Calculated properties

## orthorhombic InScHf6N2 [Amm2, no. 38]
DFT (r2SCAN) results
average distance between Sc and its 11 nearest neighbours: 3.135 Å